Simulation summary

When Hf2Nb2Si3 [#12] is calculated with PBEsol, the cell volume V is 243.4 Å³ and the number of atoms in the cell is 14.

We ran HSE06 on ZrV2CuN [#123] and found that its cell volume V is 66.38 Å³ and its number of atoms in the cell is 5.

When Fe6Ti4O15 [P-1] is calculated with r²SCAN+U, the cell volume V is 525.5 Å³ and the number of atoms in the cell is 50.

We ran HISS on LaYBi2 [#12] and found that its cell volume V (Z = 2) is 271.5 Å³.

When Li2UN2 [#164] is calculated with r²SCAN, the cell volume V (Z = 1) is 58.08 Å³.

When IrCo [#12] is calculated with MACE-MPA-0 (machine-learned potential), the cell volume V (Z = 4) is 103.3 Å³.

When BaPb5 [P6/mmm] is calculated with r²SCAN, the cell volume V is 200.1 Å³ and the number of formula units Z is 1.

When W2As3 [#12] is calculated with r²SCAN, the cell volume V is 349.6 Å³ and the number of atoms in the cell is 20.